Simulation summary

Calculations on Zr3GeO [Cmcm, no. 63] with a learned potential, harmonic, on a structure that the potential relaxed and DFT didn't yield an upper-to-lower edge frequency ratio of the lowest phonon band gap (machine-learning potential, 1 if no gap) of 1.33, a zero-point energy from a machine-learned potential of 41.8 meV atom⁻¹ and a vibrational contribution to the entropy at T = 298 K (ML potential) of 133.5 J/(mol K).

With a learned potential, harmonic, on a structure that the potential relaxed and DFT didn't, we obtain for KBa15Sr7GdAs16 [P1, no. 1] an upper-to-lower edge frequency ratio of the lowest phonon band gap (machine-learning potential, 1 if no gap) of 1, a zero-point energy from a machine-learned potential of 19.0 meV atom⁻¹ and a vibrational contribution to the entropy at T = 298 K (ML potential) of 1844 J/(mol K).

Calculations on Ti2Si5 [P-4m2, no. 115] with PET-MAD, harmonic, on a structure that the potential relaxed and DFT didn't yield an upper-to-lower edge frequency ratio of the lowest phonon band gap (machine-learning potential, 1 if no gap) of 1, a zero-point energy from a machine-learned potential of 53.9 meV atom⁻¹ and a vibrational contribution to the entropy at T = 298 K (ML potential) of 143.5 J/(mol K).

With a learned potential, harmonic, on a structure that the potential relaxed and DFT didn't, we obtain for Hf6NiSb2 [P-62m, no. 189] an upper-to-lower edge frequency ratio of the lowest phonon band gap (machine-learning potential, 1 if no gap) of 1.09, a zero-point energy from a machine-learned potential of 24.4 meV atom⁻¹ and a vibrational contribution to the entropy at T = 298 K (ML potential) of 346.5 J/(mol K).